Within DFT (r2SCAN), half-Heusler BiMgNi is found to have an energy above hull (E_hull) of 0.0 meV atom⁻¹, a cohesive energy (E_coh) of 3.09 eV atom⁻¹, a density of states at the Fermi level of 0.48 per eV per atom, a band-structure Sommerfeld coefficient γ_band of 3.36 mJ/(mol K²), a density of 8.14 g/cm3 and a heat of formation with spin-orbit effects included of -0.173 eV atom⁻¹.
Within DFT (r2SCAN), CoIrTaZn [F-43m] is found to have an energy above hull (E_hull) of 0.0 meV atom⁻¹, a cohesive energy (E_coh) of 5.77 eV atom⁻¹, a density of states at the Fermi level of 0.31 per eV per atom, a band-structure Sommerfeld coefficient γ_band of 2.88 mJ/(mol K²), a density of 14.65 g/cm3 and a heat of formation with spin-orbit effects included of -0.449 eV atom⁻¹.
Ca2FeO4 [Pbam] was studied in r²SCAN+U, where its energy above hull (E_hull) equals 34 meV atom⁻¹, its density of states at the Fermi level equals 0.03 per eV per atom, its band-structure Sommerfeld coefficient γ_band equals 0.49 mJ/(mol K²) and its density equals 3.97 g/cm3.
Within DFT (r2SCAN), CoFePt6 [P4/mmm] is found to have an energy above hull (E_hull) of 2 meV atom⁻¹, a cohesive energy (E_coh) of 5.65 eV atom⁻¹, a density of states at the Fermi level of 0.82 per eV per atom, a band-structure Sommerfeld coefficient γ_band of 15.52 mJ/(mol K²), a density of 18.33 g/cm3 and a heat of formation with spin-orbit effects included of -0.198 eV atom⁻¹.
In7Pt4Sr3 [C2/m] was studied in DFT (r2SCAN), where its energy above hull (E_hull) equals 33 meV atom⁻¹, its cohesive energy (E_coh) equals 3.96 eV atom⁻¹, its density of states at the Fermi level equals 0.38 per eV per atom, its band-structure Sommerfeld coefficient γ_band equals 12.5 mJ/(mol K²), its density equals 9.29 g/cm3 and its heat of formation with spin-orbit effects included equals -0.733 eV atom⁻¹.
Au4Pd2Ti [C2/m] was studied in DFT (r2SCAN), where its energy above hull (E_hull) equals 0.0 meV atom⁻¹, its cohesive energy (E_coh) equals 4.14 eV atom⁻¹, its density of states at the Fermi level equals 0.49 per eV per atom, its band-structure Sommerfeld coefficient γ_band equals 8.05 mJ/(mol K²), its density equals 15.22 g/cm3 and its heat of formation with spin-orbit effects included equals -0.355 eV atom⁻¹.
Within DFT (r2SCAN), GdFeSi [P4/nmm] is found to have an energy above hull (E_hull) of 44 meV atom⁻¹, a cohesive energy (E_coh) of 4.97 eV atom⁻¹, a density of states at the Fermi level of 0.49 per eV per atom, a band-structure Sommerfeld coefficient γ_band of 3.42 mJ/(mol K²) and a density of 7.23 g/cm3.
Au2Er2In [P4/mbm] was studied in DFT (r2SCAN) (remark: 4f levels left out), where its energy above hull (E_hull) equals 0.0 meV atom⁻¹, its density of states at the Fermi level equals 0.55 per eV per atom, its band-structure Sommerfeld coefficient γ_band equals 6.40 mJ/(mol K²), its density equals 12.39 g/cm3 and its heat of formation with spin-orbit effects included equals -0.939 eV atom⁻¹.
Br6LiPu2 [P-31m] was studied in r²SCAN+rVV10, where its energy above hull (E_hull) equals 37 meV atom⁻¹, its cohesive energy (E_coh) equals 3.84 eV atom⁻¹, its density of states at the Fermi level equals 0.80 per eV per atom, its band-structure Sommerfeld coefficient γ_band equals 17.01 mJ/(mol K²), its density equals 5.61 g/cm3 and its heat of formation with spin-orbit effects included equals -1.805 eV atom⁻¹.
Within DFT (r2SCAN), CaAgSn2S4 [P2/m] is found to have an energy above hull (E_hull) of 96 meV atom⁻¹, a cohesive energy (E_coh) of 3.74 eV atom⁻¹, a density of states at the Fermi level of 0.23 per eV per atom, a band-structure Sommerfeld coefficient γ_band of 4.24 mJ/(mol K²), a density of 4.75 g/cm3 and a heat of formation with spin-orbit effects included of -0.819 eV atom⁻¹.
MgPd4Sc2Zn [R-3m] was studied in DFT (r2SCAN), where its energy above hull (E_hull) equals 11 meV atom⁻¹, its cohesive energy (E_coh) equals 4.26 eV atom⁻¹, its density of states at the Fermi level equals 0.57 per eV per atom, its band-structure Sommerfeld coefficient γ_band equals 10.72 mJ/(mol K²) and its density equals 7.71 g/cm3.
Within DFT (r2SCAN), PtRhW2 [Pmm2] is found to have an energy above hull (E_hull) of 14 meV atom⁻¹, a cohesive energy (E_coh) of 6.98 eV atom⁻¹, a density of states at the Fermi level of 0.47 per eV per atom, a band-structure Sommerfeld coefficient γ_band of 4.40 mJ/(mol K²), a density of 18.53 g/cm3 and a heat of formation with spin-orbit effects included of -0.203 eV atom⁻¹.
Within r²SCAN+rVV10, SSe3Ta2 [P-1] is found to have an energy above hull (E_hull) of 35 meV atom⁻¹, a cohesive energy (E_coh) of 5.62 eV atom⁻¹, a density of states at the Fermi level of 0.50 per eV per atom, a band-structure Sommerfeld coefficient γ_band of 7.02 mJ/(mol K²), a density of 7.96 g/cm3 and a heat of formation with spin-orbit effects included of -0.969 eV atom⁻¹.
Within DFT (r2SCAN), Ca2YAg3 [Cmmm] is found to have an energy above hull (E_hull) of 19 meV atom⁻¹, a cohesive energy (E_coh) of 3.11 eV atom⁻¹, a density of states at the Fermi level of 0.65 per eV per atom, a band-structure Sommerfeld coefficient γ_band of 9.12 mJ/(mol K²) and a density of 5.57 g/cm3.
GdLa2N6V2 [I4/mmm] was studied in DFT (r2SCAN), where its energy above hull (E_hull) equals 0.0 meV atom⁻¹, its cohesive energy (E_coh) equals 6.08 eV atom⁻¹, its density of states at the Fermi level equals 0.28 per eV per atom, its band-structure Sommerfeld coefficient γ_band equals 7.3 mJ/(mol K²) and its density equals 7.05 g/cm3.
AgCr2Pt9 [P4/mmm] was studied in DFT (r2SCAN), where its energy above hull (E_hull) equals 17 meV atom⁻¹, its cohesive energy (E_coh) equals 5.31 eV atom⁻¹, its density of states at the Fermi level equals 1.14 per eV per atom, its band-structure Sommerfeld coefficient γ_band equals 32.2 mJ/(mol K²), its density equals 18.01 g/cm3 and its heat of formation with spin-orbit effects included equals -0.212 eV atom⁻¹.
IrLa5Ru2 [I4/mcm] was studied in DFT (r2SCAN), where its energy above hull (E_hull) equals 67 meV atom⁻¹, its cohesive energy (E_coh) equals 5.30 eV atom⁻¹, its density of states at the Fermi level equals 0.83 per eV per atom, its band-structure Sommerfeld coefficient γ_band equals 15.76 mJ/(mol K²), its density equals 8.70 g/cm3 and its heat of formation with spin-orbit effects included equals -0.371 eV atom⁻¹.
Within DFT (r2SCAN), AgInTh [P6_3/mmc] is found to have an energy above hull (E_hull) of 16 meV atom⁻¹, a cohesive energy (E_coh) of 4.06 eV atom⁻¹, a density of states at the Fermi level of 0.73 per eV per atom, a band-structure Sommerfeld coefficient γ_band of 5.13 mJ/(mol K²), a density of 10.2 g/cm3 and a heat of formation with spin-orbit effects included of -0.320 eV atom⁻¹.
Sb3SnY4 [Pm-3m] was studied in r²SCAN+rVV10, where its energy above hull (E_hull) equals 65 meV atom⁻¹, its cohesive energy (E_coh) equals 4.87 eV atom⁻¹, its density of states at the Fermi level equals 0.29 per eV per atom, its band-structure Sommerfeld coefficient γ_band equals 5.44 mJ/(mol K²), its density equals 5.89 g/cm3 and its heat of formation with spin-orbit effects included equals -1.216 eV atom⁻¹.
Within DFT (r2SCAN), CoRhScTi [P4mm] is found to have an energy above hull (E_hull) of 76 meV atom⁻¹, a cohesive energy (E_coh) of 5.39 eV atom⁻¹, a density of states at the Fermi level of 0.43 per eV per atom, a band-structure Sommerfeld coefficient γ_band of 4.08 mJ/(mol K²) and a density of 7.01 g/cm3.
InIrO6Rh [P-31c] was studied in DFT (r2SCAN), where its energy above hull (E_hull) equals 100 meV atom⁻¹, its cohesive energy (E_coh) equals 4.63 eV atom⁻¹, its density of states at the Fermi level equals 0.21 per eV per atom, its band-structure Sommerfeld coefficient γ_band equals 4.50 mJ/(mol K²), its density equals 8.09 g/cm3 and its heat of formation with spin-orbit effects included equals -1.082 eV atom⁻¹.
Within DFT (r2SCAN), CoNi2Ti [Amm2] is found to have an energy above hull (E_hull) of 33 meV atom⁻¹, a cohesive energy (E_coh) of 5.02 eV atom⁻¹, a density of states at the Fermi level of 0.40 per eV per atom, a band-structure Sommerfeld coefficient γ_band of 3.76 mJ/(mol K²) and a density of 8.13 g/cm3.
Zn2GaSn [I-42d] was studied in DFT (r2SCAN), where its energy above hull (E_hull) equals 112 meV atom⁻¹, its cohesive energy (E_coh) equals 2.15 eV atom⁻¹, its density of states at the Fermi level equals 0.32 per eV per atom, its band-structure Sommerfeld coefficient γ_band equals 3.04 mJ/(mol K²), its density equals 6.55 g/cm3 and its heat of formation with spin-orbit effects included equals 0.112 eV atom⁻¹.
Zr5Zn4Ga [P4/mmm] was studied in DFT (r2SCAN), where its energy above hull (E_hull) equals 52 meV atom⁻¹, its cohesive energy (E_coh) equals 4.07 eV atom⁻¹, its density of states at the Fermi level equals 0.49 per eV per atom, its band-structure Sommerfeld coefficient γ_band equals 11.5 mJ/(mol K²) and its density equals 7.09 g/cm3.